Q: What does DFT-r2SCAN give for AlSiY [I41md, tetragonal]?
A: The unit cell volume is 243.5 Å³ and the number of atoms in the cell is 12.

Task: estimate the PET-OMAD-S (machine-learned potential) result for Se2TeZr3 [R32, rhombohedral].
Answer: cell volume (hexagonal axes, Z = 3) 374.8 Å³

Q: What does PET-MAD-S 1.6 (machine-learned potential) give for HfSi4TiZr2 [Pmm2, orthorhombic]?
A: The cell volume is 138.6 Å³, the number of atoms in the cell is 8 and the volume per atom is 17.33 Å³.

Q: What does DFT-r2SCAN give for PbRh2O4 [Pmmn]?
A: The volume of the conventional unit cell (Z = 4) is 383.0 Å³.

Task: estimate the PET-OMat-S (machine-learned potential) result for BaFe2Ga5 [C2/m].
Answer: unit cell volume (16 atoms) 312.1 Å³

Task: estimate the PET-MAD-S 1.6 (machine-learned potential) result for Al2Ga3Sb5 [R3m, rhombohedral].
Answer: unit cell volume (hexagonal axes) 875.1 Å³ and number of atoms in the cell 30

Q: What does r2SCAN+rVV10 give for GdHfLiO4 [Pnma, orthorhombic]?
A: The conventional cell volume (Z = 4) is 359.5 Å³.

Task: estimate the DFT-PBE result for S3TeTi4 [P-6m2, hexagonal].
Answer: unit cell volume 131.0 Å³ and number of formula units Z 1